DFT results

* monoclinic Ta-Pt compound Ta5Pt (P2/m, no. 10): EAM (force field) atomic volume 18 Å^3/atom
* orthorhombic Ge7C (Amm2, no. 38): DFT-LDA min. optical phonon freq. at Γ (imag. as negative) 57.12 cm-1